{"compound": "Cs2B12I12", "space_group": "R-3", "method": "r2SCAN+rVV10", "cell volume V (hexagonal axes, Z = 6) [Å³]": 4692}
{"compound": "ordered CeCoSi0.5Ge0.5H", "space_group": "P4mm", "method": "DFT-r2SCAN", "cell volume V (8 atoms) [Å³]": 115.4}